DFT results

NaAgIrF6 (space group P-31c) by r²SCAN => unit cell volume 263.7 Å³, number of atoms in the cell 18
TaO2 (space group Pa-3) by r²SCAN => cell volume V 128.4 Å³, number of formula units Z 4, volume per atom 10.70 Å³
MoReS3Te (space group P3m1) by HSE06+D3(BJ) => volume of the unit cell (Z = 1) 106.3 Å³
Ag4SF (space group P-1) by r²SCAN => unit-cell volume (Z = 2) 204.0 Å³